Computed values

[r²SCAN+rVV10] GaCrO3 [R3c]: total spin moment per formula unit = 3.0 μB
[DFT (r2SCAN)] Sr3Co8Si4 [I4/mmm, tetragonal]: magnetic moment = 0.00 μB/formula unit
[DFT (r2SCAN)] LiCaMnH8 [I-4]: total magnetic moment per formula unit = 0.00 μB
[DFT (r2SCAN)] wolframite-type magnesium tungstate: total spin moment = 0.00 μB per formula unit
[DFT (r2SCAN)] MoMn3B4 [Pmn21]: total magnetic moment per formula unit = 7.16 μ_B
[DFT (PBEsol)] La2Co5PtAl4 [Cmmm]: total magnetic moment per formula unit = 0.32 μ_B
[DFT (r2SCAN)] Hf3Pb [Pm-3m, cubic]: net magnetic moment = 0.00 μB per formula unit
[DFT (r2SCAN)] Gd3Ag2AuAl3 [P-62m, hexagonal]: total magnetic moment per formula unit = 22.92 μ_B